Calculated properties

r2SCAN with spin–orbit coupling gives holes in tetragonal potassium palladium hydride (K3PdH5) (space group P4/mbm) a Seebeck coefficient at 900 K (doping 1e+18 per cm³) of 738 μV/K, a Seebeck coefficient at 900 K (doping 1e+19 per cm³) of 540 μV/K, a Seebeck coefficient at 900 K (doping 1e+20 per cm³) of 344 μV/K and a Seebeck coefficient at 900 K (doping 1e+21 per cm³) of 160 μV/K.
r2SCAN with spin–orbit coupling predicts that tetragonal intermetallic Cr4Ru (space group I4/m) has an orbital moments (spins along c, Ru) of 0.040 μB.
r²SCAN gives orthorhombic Cu2AlTeSe2 (space group Cmc21) a states at the Fermi level of 0.52 per eV per atom.
r²SCAN gives monoclinic intermetallic Ca2ZnSn2 (space group C2/m) an elastic constant (C46) of 1.0 GPa.
PET-MAD-S 1.6 (machine-learned potential) predicts that tetragonal intermetallic ZrVSn (space group I4/mmm) has an elastic constant C44 of 62.95 GPa and a Poisson's ratio (Hill average) of 0.327.
r²SCAN gives monoclinic yttrium cobalt germanide (Y2CoGe2) (space group C2/m) (remark: metallic, and in good metals electrons carry most of the heat) a bulk over shear modulus of 1.48, a longitudinal sound speed of 5.24 km/s, a transverse sound speed of 3.13 km/s, a mean sound speed of 3.46 km/s, a Debye temperature of 381 K and a minimum lattice thermal conductivity of 0.87 W/(m K).
r²SCAN predicts that monoclinic titanium antimonide (TiSb2) (space group C2/m) has a formation energy of -0.35 eV per atom.
HSE gives N_Al in monoclinic ordered Ga0.75Al0.25N (space group Cm) a transition level above valence band (+2/+1) of 0.65 eV, a transition level below conduction band (+2/+1) of 3.08 eV, a transition level above valence band (+1/0) of 1.93 eV, a transition level below conduction band (+1/0) of 1.79 eV, a transition level above valence band (0/-1) of 2.35 eV and a transition level below conduction band (0/-1) of 1.38 eV.
r2SCAN+U+rVV10 predicts that RbBa2CrBr8 (space group P2/m) has a volume of 35.0 Å³ per atom.
rVV10 gives trigonal Ti3S2Se4 (space group P-3m1) a volume of 21.4 Å³ per atom.
r²SCAN predicts that orthorhombic intermetallic Au5Al4 (space group Immm) has a mean Bader basin volume (Au) of 24.0 Å³ and a mean Bader basin volume (Al) of 7.2 Å³.
GGA-PBEsol gives tetragonal intermetallic Mg4ZnGa (space group P4/mmm) a density of states within about 0.2 eV of the Fermi level of 0.389 states/eV per atom.
r²SCAN predicts that hexagonal intermetallic YTa6Sn6 (space group P6/mmm) has a colour CIELAB (L*) of 75, a colour CIELAB (a*) of 2, a colour CIELAB (b*) of 3 and a colour CIELAB (C*) of 3.
r2SCAN+rVV10 predicts that triclinic C24H32N2NiO10 (space group P-1) has a mean electron effective mass of 5.70 electron masses.
r²SCAN gives rhombohedral intermetallic La2YCu2Ga2 (space group R-3m) an electrons per atom (filled shells, La 5d) of 2.4, a band centre from the Fermi level (filled shells, La 5d) of -1.60 eV, an electrons per atom (filled shells, La 4f) of 0.2, a band centre from the Fermi level (filled shells, La 4f) of -0.98 eV, an electrons per atom (filled shells, Y 4d) of 2.1 and a band centre from the Fermi level (filled shells, Y 4d) of -2.30 eV.
PET-MAD-S 1.6 (machine-learned potential) gives tetragonal ordered AlP0.2Sb0.8 (space group I-4) a formation energy of -0.33 eV per atom.
HSE gives alpha-KrF2 (space group I4/mmm) a calculated band gap of 4.93 eV.
r²SCAN gives monoclinic barium tin vanadium oxide (BaSnV2O8) (space group C2/m) a mean Bader charge (Ba) of 1.71 e, a mean Bader charge (Sn) of 2.67 e, a mean Bader charge (V) of 2.27 e and a mean Bader charge (O) of -1.12 e.
HSE gives monoclinic lead magnesium manganese chloride (PbMgMn2Cl8) (space group P2/m) a sizes of the largest moments within atomic spheres (Mn) of 4.51 μB.
r2SCANh gives Ba2CrMnRu2H12 (space group Pc) a formation energy of -0.42 eV per atom.
r2SCAN+rVV10 predicts that monoclinic CsTl2SeF (space group P21/m) has a formation energy of -1.37 eV per atom.
r²SCAN predicts that Ca3MoN3 (space group Cmcm) has an electrons per atom (filled shells, Mo 4d) of 4.5, a band centre from the Fermi level (filled shells, Mo 4d) of -3.63 eV, an electrons per atom (filled shells, N 2p) of 4.5 and a band centre from the Fermi level (filled shells, N 2p) of -3.72 eV.
r²SCAN gives orthorhombic intermetallic MgZn2Ga (space group Cmcm) a field gradient Vzz (Mg) of 0.69 ×10²¹ V/m², a field gradient's asymmetry (Mg) of 0.74, a quadrupole coupling size (Mg) of 3.33 MHz, a highest NQR line (Mg) of 0.918 MHz, a field gradient Vzz (Zn) of -2.16 ×10²¹ V/m² and a field gradient's asymmetry (Zn) of 0.51.
r²SCAN predicts that LaYCu2O4 (space group P-3m1) has a highest polar longitudinal frequency of 712 cm-1.
r2SCAN shifted to the HSE06 gap predicts that orthorhombic lithium protactinium oxide (Li2PaO3) (space group Cmmm) has a refractive index at long wavelengths of 1.95, an electronic permittivity of 3.81, a refractive index at 589 nm of 2.12, a birefringence at long wavelengths of 0.104, a birefringence at 589 nm of 0.076 and an onset of direct absorption at 1 per μm of 1.91 eV.
r2SCAN+rVV10 predicts that trigonal InAlSe2S (space group P3m1) has a volume of 24.0 Å³ per atom.
HSE predicts that rhombohedral scandium indium sulfide (ScIn3S6) (space group R3) has a volume of 21.9 Å³ per atom.
r²SCAN gives rhombohedral palladium beryllium silicide (Pd2Be3Si) (space group R-3m) a density of 6.91 g/cm³, an energy above competing phases of 61 meV/atom, a cohesive energy of 4.41 eV/atom and a states at Fermi level of 0.17 per eV per atom.
GGA-PBEsol gives orthorhombic intermetallic SrMg2Pd (space group Cmcm) (using the SrMg2Cu cell parameters) a calculated band gap of 0.00 eV.
r2SCAN+rVV10 shifted to the HSE06 gap predicts that triclinic C8H4FN3O3 (space group P-1) has a refractive index at 589 nm (at 45° from b) of 1.50, a refractive index at 589 nm (at 38° from a) of 2.11 and a refractive index at 589 nm (at 19° from c) of 2.37.
r2SCAN+D3(BJ) gives monoclinic C3ClN (space group P21/m) (pressure: 1.5 GPa) a calculated band gap of 3.61 eV.
r²SCAN gives tetragonal intermetallic VW5Mo2 (space group I4/mmm) a permittivity at 633 nm (ε1) of -1.3 and a permittivity at 633 nm (ε2) of 25.